Calculated properties

* Fe15O16 [P1]: r2SCAN+U volume 10.7 Å³/atom
* CeThSn6 [P4/mmm]: r2SCAN meta-GGA Fermi-level density of states 0.72 per eV per atom
* scheelite-type scandium orthovanadate, Fe_Sc defect: r2SCAN with HSE06 band edges (remark: further charges may be stable) number of unpaired electrons in the +2 charge state 3, number of unpaired electrons in the 0 charge state 5, number of unpaired electrons in the -1 charge state 4
* CaPd3Al [Cm]: r2SCAN meta-GGA width of the photon-energy range with hyperbolic dispersion 0.00 eV, average imaginary part of the interband relative permittivity (800–2500 nm) 34